Simulation summary

At the PBEsol level, BaSrMo2O8 (I-4) shows a volume of the conventional unit cell of 369.1 Å³ and a number of formula units Z of 2.
According to r2SCAN, PtIr₇N₁₆ (P1) has a volume of the conventional unit cell of 221.5 Å³ and a number of formula units Z of 1.
According to PET-MAD-S 1.6 (machine-learned potential), NaPbSeI (R3m) has a volume of the conventional unit cell (hexagonal axes) of 381.7 Å³ and a number of formula units Z of 3.
According to r2SCAN, foordite (tin niobate) has a volume of the conventional unit cell of 469.0 Å³ and a number of formula units Z of 4.